DFT results

InCuSiTe4 in #82, holes by r²SCAN+SOC (remark: The undoped crystal's own electrons and holes change the coefficient by 10 μV/K or more up to 10¹⁸ per cm³ at 900 K, and the second set's often at heavier doping and lower temperature too. Those values hang on the gap, and on giving electrons and holes the same relaxation time. r2SCAN usually makes a gap too narrow. HSE06 gives these bands a gap of 1.51 eV) -> thermopower S with 1e+18 carriers/cm³ at 900 K 614 μV/K, thermopower S with 1e+19 carriers/cm³ at 900 K 469 μV/K, thermopower S with 1e+20 carriers/cm³ at 900 K 289 μV/K, thermopower S with 1e+21 carriers/cm³ at 900 K 140 μV/K
MgP2 in #96, holes by r²SCAN+SOC -> thermopower S with 1e+18 carriers/cm³ at 900 K 781 μV/K, thermopower S with 1e+19 carriers/cm³ at 900 K 584 μV/K, thermopower S with 1e+20 carriers/cm³ at 900 K 386 μV/K, thermopower S with 1e+21 carriers/cm³ at 900 K 191 μV/K